First-principles data

We ran r²SCAN on CsCl-type TiOs and found that its superconducting T$_c$ for a Coulomb pseudopotential of 0.10 is 0.00 K and its superconducting T$_c$ for a Coulomb pseudopotential of 0.16 is 0.00 K.